{"formula": "CaCd3O4", "sg": "Pm-3m", "xc": "GGA-PBEsol", "ΔHf [eV/atom]": -1.59}
{"formula": "Be2(BO3)(OH)·H2O", "sg": "P1", "xc": "r2SCAN+rVV10", "ΔHf [eV/atom]": -2.16}
{"formula": "NaLiSi2O5", "sg": "No. 7", "xc": "r²SCAN", "ΔHf [eV/atom]": -2.77}
{"formula": "TlMgBi intermetallic", "sg": "No. 129", "xc": "SevenNet-0 (machine-learned potential)", "remark": "doubtful: it relaxed to a cell whose proportions differ from the given one's by over 8%", "ΔHf [eV/atom]": -0.15}
{"formula": "sodium lutetium chloride (NaLuCl4)", "sg": "No. 121", "xc": "r2SCAN+rVV10", "ΔHf [eV/atom]": -2.30}
{"formula": "LiCuS", "sg": "Fddd", "xc": "HSE", "ΔHf [eV/atom]": -0.89}
{"formula": "Ti2TaS6", "sg": "P-31m", "xc": "r2SCAN+rVV10", "ΔHf [eV/atom]": -1.42}
{"formula": "RbLuSn", "sg": "P4/nmm", "xc": "r²SCAN", "ΔHf [eV/atom]": -0.46}
{"formula": "CaAg2Tl", "sg": "Pmma", "xc": "r²SCAN", "ΔHf [eV/atom]": -0.25}
{"formula": "half-Heusler YNiSb", "xc": "r2SCAN+rVV10", "ΔHf [eV/atom]": -1.00}
{"formula": "calcium yttrium germanide (CaY2Ge)", "sg": "No. 166", "xc": "r²SCAN", "ΔHf [eV/atom]": -0.38}
{"formula": "cesium rubidium hydride (Cs3RbH4)", "sg": "No. 221", "xc": "r²SCAN", "ΔHf [eV/atom]": -0.26}
{"formula": "magnesium aluminum silicide (MgAlSi)", "sg": "No. 62", "xc": "GGA-PBEsol", "ΔHf [eV/atom]": -0.07}
{"formula": "SrMg3Hg intermetallic", "sg": "No. 129", "xc": "GGA-PBEsol", "ΔHf [eV/atom]": -0.28}
{"formula": "calcium mercury cadmium fluoride (CaHg2CdF6)", "sg": "No. 129", "xc": "GGA-PBEsol", "ΔHf [eV/atom]": -2.28}
{"formula": "cesium mercury tin fluoride (Cs5Hg6Sn5F29)", "sg": "No. 10", "xc": "r²SCAN", "ΔHf [eV/atom]": -2.50}
{"formula": "Mn(HPO4)(OH)", "sg": "No. 9", "xc": "r2SCAN+U+rVV10", "ΔHf [eV/atom]": -1.92}
{"formula": "vanadium niobium nitride (V3NbN4)", "sg": "No. 221", "xc": "GGA-PBE", "ΔHf [eV/atom]": -0.96}
{"formula": "EuAl2Ga2", "sg": "I4/mmm", "xc": "GGA-PBE", "ΔHf [eV/atom]": -0.43}
{"formula": "RbCo2F7", "sg": "Amm2", "xc": "r2SCAN+U", "ΔHf [eV/atom]": -2.34}
{"formula": "cesium gallium tungsten oxide (Cs3GaWO6)", "sg": "No. 2", "xc": "r²SCAN", "ΔHf [eV/atom]": -2.19}
{"formula": "calcium indium aluminum oxide (CaInAlO4)", "sg": "No. 160", "xc": "GGA-PBE", "remark": "doubtful: it includes the strain energy of another functional's geometry", "ΔHf [eV/atom]": -2.31}
{"formula": "platinum antimonide (Pt3Sb2)", "sg": "No. 72", "xc": "r2SCAN+D4", "ΔHf [eV/atom]": -0.39}
{"formula": "Cs2GeF6", "sg": "No. 225", "xc": "r²SCAN", "ΔHf [eV/atom]": -3.02}
{"formula": "Li3Ni2SbO6", "sg": "No. 12", "xc": "r2SCAN+U", "ΔHf [eV/atom]": -1.84}
{"formula": "TiVW4 intermetallic", "sg": "No. 123", "xc": "r²SCAN", "ΔHf [eV/atom]": -0.05}
{"formula": "La2CeO4Cl2", "sg": "I4/mmm", "xc": "r²SCAN", "ΔHf [eV/atom]": -3.55}
{"formula": "NiThSe", "sg": "P63/mmc", "xc": "r²SCAN", "ΔHf [eV/atom]": -1.08}
{"formula": "sodium calcium manganese oxide (NaCaMn2O4)", "sg": "No. 12", "xc": "r²SCAN", "ΔHf [eV/atom]": -2.25}
{"formula": "lithium platinum boride (LiPt3B)", "sg": "No. 189", "xc": "GGA-PBE", "ΔHf [eV/atom]": -0.52}
{"formula": "Al2PSb", "sg": "No. 166", "xc": "GGA-PBEsol", "ΔHf [eV/atom]": -0.17}
{"formula": "Rb2NaPrAs2", "sg": "P-4m2", "xc": "r²SCAN", "ΔHf [eV/atom]": -0.90}